Crystal  Symmetry  Case  Functional  Remark  Result
NaGaO₂  Pna2₁, orthorhombic  chlorine replacing oxygen (ClO), under growth conditions most conducive to the defect, on the 4a site at (0.11, 0.16, 0.44)  r²SCAN with HSE06 band edges  -  formation energy at the VBM for charge state +1 -1.47 eV; formation energy at the VBM for charge state 0 3.06 eV; formation energy at the VBM for charge state -1 7.89 eV
2H-CuAlO2  P63/mmc  Cr on Cu's site, in the growth that favours it most  r²SCAN with HSE06 band edges  -  formation energy at the VBM for charge state +1 1.99 eV; formation energy at the VBM for charge state 0 3.43 eV; formation energy at the VBM for charge state -1 6.60 eV
rhombohedral GaF₃  -  interstitial gallium (Gaᵢ), Δμ at the growth limit of lowest defect ΔH_f  r²SCAN with HSE06 band edges  further charges may be stable  formation energy at the VBM for charge state +2 -7.79 eV; formation energy at the VBM for charge state +1 -3.05 eV
Aurivillius-phase SrBi2Ta2O9  Cmc21  Li on Sr's site, in the growth that favours it most  r²SCAN with HSE06 band edges  -  formation energy at the VBM for charge state +1 1.45 eV; formation energy at the VBM for charge state 0 1.85 eV; formation energy at the VBM for charge state -1 2.69 eV
CaTiSiO5  C2/c  La on Ca's site, in the growth that favours it most  r²SCAN with HSE06 band edges  further charges may be stable  formation energy at the VBM for charge state +1 -4.00 eV; formation energy at the VBM for charge state 0 -0.07 eV
diamond cubic Si  Fd3̄m, cubic  substitutional cobalt atom (CoSi), Δμ at the growth limit of lowest defect ΔH_f  r²SCAN with HSE06 band edges  -  formation energy at the VBM for charge state +1 2.79 eV; formation energy at the VBM for charge state 0 3.06 eV; formation energy at the VBM for charge state -1 3.88 eV; formation energy at the VBM for charge state -2 5.26 eV; formation energy at the VBM for charge state -3 7.16 eV
In₂SnO₅  Cmcm, orthorhombic  tin vacancy (VSn), Δμ at the growth limit of lowest defect ΔH_f  r²SCAN with HSE06 band edges  -  formation energy at the VBM for charge state +3 3.92 eV; formation energy at the VBM for charge state +1 5.00 eV; formation energy at the VBM for charge state 0 6.10 eV; formation energy at the VBM for charge state -1 7.60 eV; formation energy at the VBM for charge state -2 10.56 eV
MoS₂  P6₃/mmc, hexagonal  chlorine replacing sulfur (ClS), Δμ at the growth limit of lowest defect ΔH_f  r²SCAN+rVV10 with HSE06 band edges  further charges may be stable; The perfect crystal gains by a distortion that a defect or a carrier set off in another calculation, so it is probably unstable at 0 K, and these numbers are for the undistorted form  formation energy at the VBM for charge state +1 0.47 eV; formation energy at the VBM for charge state -1 3.34 eV
Sr₄SbAsO  I4mm, tetragonal  antimony vacancy (VSb), Δμ at the growth limit of lowest defect ΔH_f  r²SCAN+rVV10 with HSE06 band edges  -  formation energy at the VBM for charge state +2 -1.21 eV; formation energy at the VBM for charge state +1 -0.61 eV; formation energy at the VBM for charge state 0 1.12 eV
HgZn₂Te₃  Cc, monoclinic  lithium replacing mercury (LiHg), Δμ at the growth limit of lowest defect ΔH_f  r²SCAN+rVV10 with HSE06 band edges  -  formation energy at the VBM for charge state 0 0.73 eV; formation energy at the VBM for charge state -1 0.76 eV
Ba2CaAl2As4  C2/m  Li on Ca's site, in the growth that favours it most  r²SCAN+rVV10 with HSE06 band edges  -  formation energy at the VBM for charge state +1 1.60 eV; formation energy at the VBM for charge state 0 1.40 eV; formation energy at the VBM for charge state -1 1.44 eV
In₇GaP₈  F4̄3m, cubic  indium vacancy (VIn), under growth conditions most conducive to the defect, on the 4a site at (0, 0, 0)  r²SCAN+rVV10 with HSE06 band edges  further charges may be stable  formation energy at the VBM for charge state +1 1.37 eV; formation energy at the VBM for charge state 0 2.71 eV; formation energy at the VBM for charge state -1 3.92 eV; formation energy at the VBM for charge state -2 5.19 eV; formation energy at the VBM for charge state -3 6.00 eV
BiSiSe₃  R3̄, rhombohedral  iodine replacing selenium (ISe), Δμ at the growth limit of lowest defect ΔH_f  r²SCAN+rVV10 with HSE06 band edges  further charges may be stable  formation energy at the VBM for charge state +1 0.50 eV; formation energy at the VBM for charge state -1 2.43 eV
BaAgSF  P4/nmm, tetragonal  sulfur vacancy (VS), Δμ at the growth limit of lowest defect ΔH_f  r²SCAN with HSE06 band edges  further charges may be stable  formation energy at the VBM for charge state +2 0.00 eV; formation energy at the VBM for charge state +1 0.87 eV; formation energy at the VBM for charge state 0 1.74 eV
TlVO(SO₄)₂  P2₁2₁2₁, orthorhombic  interstitial thallium (Tlᵢ), Δμ at the growth limit of lowest defect ΔH_f  r²SCAN with HSE06 band edges  further charges may be stable  formation energy at the VBM for charge state +1 -1.39 eV; formation energy at the VBM for charge state 0 0.49 eV
BaYCuTe₃  Cmcm, orthorhombic  lanthanum replacing barium (LaBa), Δμ at the growth limit of lowest defect ΔH_f  r²SCAN+rVV10 with HSE06 band edges  -  formation energy at the VBM for charge state +1 -0.18 eV; formation energy at the VBM for charge state 0 0.95 eV
Au2O3  Fdd2  interstitial O, in equilibrium with the phases into which the crystal would decompose  r²SCAN with HSE06 band edges  -  formation energy at the VBM for charge state +1 1.36 eV; formation energy at the VBM for charge state 0 1.73 eV
Mg₃TeSe₂  Cc, monoclinic  interstitial tellurium (Teᵢ), Δμ at the growth limit of lowest defect ΔH_f  r²SCAN+rVV10 with HSE06 band edges  -  formation energy at the VBM for charge state +3 0.68 eV; formation energy at the VBM for charge state +2 0.25 eV; formation energy at the VBM for charge state +1 1.39 eV; formation energy at the VBM for charge state 0 2.28 eV; formation energy at the VBM for charge state -1 5.33 eV
Ca₂(Se₂O₅)(SeO₃)  P1̄, triclinic  hydrogen in an interstitial position (Hᵢ), Δμ at the growth limit of lowest defect ΔH_f  r²SCAN with HSE06 band edges  -  formation energy at the VBM for charge state +1 -1.83 eV; formation energy at the VBM for charge state 0 1.40 eV; formation energy at the VBM for charge state -1 4.39 eV
WO₃  P2₁/c, monoclinic  chlorine replacing oxygen (ClO), lattice site 4e (0.25, 0.18, 0.49), growth environment where the defect forms most readily  r²SCAN with HSE06 band edges  further charges may be stable  formation energy at the VBM for charge state +1 -1.48 eV
Ca2TiO4  Pnma  Ti on Ca's site, site 4a at 0 0 0, in the growth that favours it most  r²SCAN with HSE06 band edges  further charges may be stable  formation energy at the VBM for charge state +2 -6.28 eV; formation energy at the VBM for charge state +1 -3.25 eV; formation energy at the VBM for charge state 0 1.28 eV; formation energy at the VBM for charge state -1 6.94 eV; formation energy at the VBM for charge state -2 13.42 eV
SrCu2O2  I41/amd  Cu on Sr's site, in the growth that favours it most  r²SCAN with HSE06 band edges  -  formation energy at the VBM for charge state -1 2.00 eV; formation energy at the VBM for charge state -2 5.05 eV; formation energy at the VBM for charge state -3 8.04 eV
InSiO₃  P3̄1m, trigonal  carbon replacing oxygen (CO), Δμ at the growth limit of lowest defect ΔH_f  r²SCAN with HSE06 band edges  -  formation energy at the VBM for charge state +2 1.70 eV; formation energy at the VBM for charge state +1 4.46 eV; formation energy at the VBM for charge state 0 5.62 eV; formation energy at the VBM for charge state -1 7.71 eV
BiSnBS₄  P2₁, monoclinic  hydrogen in an interstitial position (Hᵢ), Δμ at the growth limit of lowest defect ΔH_f  r²SCAN+rVV10 with HSE06 band edges  -  formation energy at the VBM for charge state +1 0.13 eV; formation energy at the VBM for charge state 0 1.85 eV; formation energy at the VBM for charge state -1 2.40 eV
sarabauite CaSb₁₀O₁₀S₆  -  tin replacing antimony (SnSb), 8f site at (0.23, 0.41, 0.13), most favorable growth conditions for the defect  r²SCAN with HSE06 band edges  further charges may be stable; The perfect crystal gains by a distortion that a defect or a carrier set off in another calculation, so it is probably unstable at 0 K, and these numbers are for the undistorted form  formation energy at the VBM for charge state +1 0.18 eV; formation energy at the VBM for charge state -1 1.85 eV
BaSi₇P₁₀  P1, triclinic  interstitial silicon (Siᵢ), Δμ at the growth limit of lowest defect ΔH_f  r²SCAN with HSE06 band edges  further charges may be stable  formation energy at the VBM for charge state +3 -0.14 eV; formation energy at the VBM for charge state +2 -0.35 eV; formation energy at the VBM for charge state +1 0.92 eV; formation energy at the VBM for charge state 0 2.27 eV
Zn2Si2SbAs3  C2  Fe on Zn's site, in the growth that favours it most  r²SCAN with HSE06 band edges  -  formation energy at the VBM for charge state +2 2.49 eV; formation energy at the VBM for charge state +1 1.64 eV; formation energy at the VBM for charge state 0 1.71 eV; formation energy at the VBM for charge state -1 2.65 eV; formation energy at the VBM for charge state -2 4.68 eV
SrZn2(AsO4)2  P21/c  O vacancy, site 4e at 0.06 0.63 0.62, in the growth that favours it most  r²SCAN with HSE06 band edges  further charges may be stable  formation energy at the VBM for charge state +2 -2.69 eV; formation energy at the VBM for charge state +1 -0.50 eV; formation energy at the VBM for charge state 0 0.96 eV
WMoSe₄  Cmm2, orthorhombic  interstitial selenium (Seᵢ), Δμ at the growth limit of lowest defect ΔH_f  r²SCAN+rVV10 with HSE06 band edges  further charges may be stable  formation energy at the VBM for charge state 0 3.23 eV; formation energy at the VBM for charge state -1 4.78 eV; formation energy at the VBM for charge state -2 7.14 eV
CuPt-ordered GaAlAs₂  -  aluminum vacancy (VAl), Δμ at the growth limit of lowest defect ΔH_f  r²SCAN with HSE06 band edges  further charges may be stable  formation energy at the VBM for charge state +1 2.67 eV; formation energy at the VBM for charge state 0 3.67 eV; formation energy at the VBM for charge state -1 3.72 eV; formation energy at the VBM for charge state -2 4.58 eV; formation energy at the VBM for charge state -3 5.53 eV
SbO(AsO₄)  P2₁2₁2₁, orthorhombic  interstitial antimony (Sbᵢ), Δμ at the growth limit of lowest defect ΔH_f  r²SCAN with HSE06 band edges  further charges may be stable  formation energy at the VBM for charge state +3 -5.04 eV; formation energy at the VBM for charge state +2 -2.15 eV; formation energy at the VBM for charge state +1 -0.18 eV
Be₂SnSiAs₄  I4̄, tetragonal  hydrogen in an interstitial position (Hᵢ), Δμ at the growth limit of lowest defect ΔH_f  r²SCAN with HSE06 band edges  -  formation energy at the VBM for charge state +1 1.29 eV; formation energy at the VBM for charge state -1 2.76 eV